orthorhombic Ni₂Ca₃Ge₃ (No. 63) was studied in r²SCAN, where its unit cell volume (Z = 4) equals 634.6 Å³.
Within r²SCAN, orthorhombic GaZnAu₅ (No. 63) is found to have a unit cell volume of 485.0 Å³ and a number of formula units Z of 4.
Within HSE, triclinic Ga₂Cu₂GeSiS₈ (No. 1) is found to have a unit cell volume of 289.1 Å³ and a number of atoms in the cell of 14.
Within AM05, rhombohedral dibarium nitride (Ba₂N) (No. 166) is found to have a unit cell volume (hexagonal axes) of 293.6 Å³ and a number of atoms in the cell of 9.
Within GGA-PBEsol, rhombohedral lithium hexafluoroarsenate (LiAsF₆) (No. 148) (remark: doubtful: two programs disagree under PBEsol) is found to have a unit cell volume (hexagonal axes) of 286.9 Å³ and a number of formula units Z of 3.
Within GGA-PBE, VAu2 (P6/mmm) is found to have a unit cell volume of 49.71 Å³ and a number of formula units Z of 1.
Within r2SCAN+rVV10, monoclinic BiY₆As₃Se₂ (No. 12) is found to have a unit cell volume of 607.2 Å³, a number of formula units Z of 2 and a volume per atom of 25.30 Å³.
Within r²SCAN, trigonal ZnCo₃Mn₅Nb₃ (No. 156) (remark: doubtful) is found to have a unit cell volume (12 atoms) of 159.8 Å³.
monoclinic CdAg₂SiS₃Te (No. 7) was studied in GGA-PBEsol, where its unit cell volume (16 atoms) equals 382.2 Å³.
W3Ti (Fm-3m) was studied in MACE-MPA-0 (machine-learned potential), where its unit cell volume (16 atoms) equals 257.3 Å³.
Within HSE, tetragonal Mn₈Pd (No. 139) is found to have a unit cell volume of 194.5 Å³ and a number of atoms in the cell of 18.
Sr3MnTa2O9 (P-3m1) was studied in r2SCAN+U, where its unit cell volume equals 199.3 Å³ and its number of formula units Z equals 1.
Li2BaGeO4 (I-42m) was studied in rigid-ion Morse (force field), where its unit cell volume equals 208.4 Å³, its number of atoms in the cell equals 16 and its volume per atom equals 13.02 Å³.
Within HSE, tetragonal Mo₂W₂AlTa (No. 139) is found to have a unit cell volume (24 atoms) of 379.8 Å³.
Within r2SCAN+U, Fe2GeO4 (Fd-3m) is found to have a unit cell volume (Z = 8) of 600.3 Å³.
LaRuRh2Ge2 (Cmmm) was studied in r²SCAN, where its unit cell volume (12 atoms) equals 209.8 Å³ and its volume per atom equals 17.48 Å³.
monoclinic Mg₃Cs₂I₈ (No. 12) was studied in r2SCAN+rVV10, where its unit cell volume equals 1129 Å³ and its number of formula units Z equals 2.
Sr2Pt (R-3m) was studied in r²SCAN, where its unit cell volume (hexagonal axes) equals 348.8 Å³ and its number of formula units Z equals 3.
monoclinic Ba₃Ge₃I₂ (No. 12) was studied in r2SCAN+rVV10, where its unit cell volume (Z = 4) equals 1159 Å³ and its volume per atom equals 36.23 Å³.
LuBeF5 (Pnma) was studied in r²SCAN, where its unit cell volume (Z = 4) equals 348.9 Å³.
Within PET-OMAD-S (machine-learned potential), tetragonal Hg₂Pt (No. 123) is found to have a unit cell volume of 65.08 Å³, a number of formula units Z of 1 and a volume per atom of 21.69 Å³.
Within GGA-PBEsol, cubic SrSiCl₆ (No. 225) is found to have a unit cell volume (32 atoms) of 1030 Å³.
Within SevenNet-l3i5 (machine-learned potential), hexagonal MnScGe (No. 189) is found to have a unit cell volume of 147.9 Å³ and a number of formula units Z of 3.
orthorhombic TiZrSe₄ (No. 65) was studied in GFN1-xTB (tight binding) (remark: doubtful: it relaxed to a cell whose proportions differ from the given one's by over 8%), where its unit cell volume equals 279.4 Å³ and its number of atoms in the cell equals 12.
monoclinic niobium dioxide (NbO₂) (No. 14) was studied in r²SCAN, where its unit cell volume equals 130.2 Å³ and its number of formula units Z equals 4.
monoclinic W₃NbS₇Se (No. 8) was studied in PBE+D3(BJ), where its unit cell volume equals 430.6 Å³, its number of atoms in the cell equals 24 and its volume per atom equals 17.94 Å³.
Within MACE-MPA-0 (machine-learned potential), Cd3BeS2Te2 (Pm) is found to have a unit cell volume of 221.4 Å³, a number of formula units Z of 1 and a volume per atom of 27.67 Å³.
orthorhombic AgAsSe (No. 60) was studied in r²SCAN, where its unit cell volume equals 1829 Å³ and its number of atoms in the cell equals 72.
Within GGA-PBEsol, Mn2IrCo2NiAl2 (Imma) is found to have a unit cell volume of 383.5 Å³, a number of atoms in the cell of 32 and a volume per atom of 11.98 Å³.
orthorhombic Mg₂PoTe (No. 55) was studied in r2SCAN+rVV10, where its unit cell volume (Z = 4) equals 564.8 Å³.
orthorhombic InLuBa₂Te₅ (No. 36) was studied in r2SCAN+rVV10, where its unit cell volume equals 1295 Å³, its number of formula units Z equals 4 and its volume per atom equals 35.97 Å³.
Within HSE, orthorhombic FeRuSrGe₂ (No. 22) is found to have a unit cell volume (Z = 4) of 374.3 Å³.